First-principles data

HSE06+D3(BJ) predicts that C4H6N4O3S2 in P-1 (-1% biaxial strain in the (100) plane) (remark: doubtful) has a harmonic mean of the directional hole effective masses of 6.734 mₑ.